Calculated properties

crystal & symmetry & case & method & κL,c (300 K, BTE, HSE06) [W/m-K] \\
\hline
calcite-type gallium orthoborate & - & temperature: 300 & HSE06 & 15.81 \\
HfZrS₆ & Pm, #6 & temperature: 300 & HSE06+D3 & 2.37 \\
Al₆TeO₁₂ & R3̄, #148 & temperature: 300 & HSE06 & 23.30 \\